DFT results

1. Pna21 ZnGeN2(100) on 4H SiC(10-10), fit 2: r2SCAN+rVV10 ideal work of separation (W$_{sep}$) 3.08 J/m2, smallest cross-interface atomic separation 1.65 angstrom, interface dipole (ID) 0.111 eV
2. Si$_3$Ge(110) [diamond structure (100)] on Cu$_2$ZnSnS$_4$(001), fit 3: r2SCAN+rVV10 ideal work of separation (W$_{sep}$) 2.14 J/m2, smallest cross-interface atomic separation 2.19 angstrom, interface dipole (ID) 0.458 eV
3. Ti$_4$O$_5$(101) on cubic CdS(110): r2SCAN+rVV10 (remark: this method failed a lab check: work of separation) ideal work of separation (W$_{sep}$) 2.19 J/m2
4. P63/mmc K3As(0001) on Pm-3m SrTiO3(110): r2SCAN+rVV10 ideal work of separation (W$_{sep}$) 0.504 J/m2, smallest cross-interface atomic separation 2.60 angstrom, interface dipole (ID) -1.85 eV